DFT results

Ba3Bi2 (space group Pnma), temperature: 300, bands: hse06, carriers: holes, doping: 19; AMSET without the carriers' screening of phonons (r2SCAN's bands fitted to HSE06's, with spin-orbit coupling); mobility of holes at 300 K by AMSET 47 cm²/(V s); mobility of holes at 300 K by AMSET along the second-best axis 23 cm²/(V s); share of polar phonons in the pure crystal's scattering of holes at 300 K 98 %; rate at which polar phonons scatter holes in the pure crystal at 300 K 87.3 per ps; mobility with 10¹⁹ holes per cm³ at 300 K by AMSET 38 cm²/(V s); conductivity with 10¹⁹ holes per cm³ at 300 K by AMSET 61 S/cm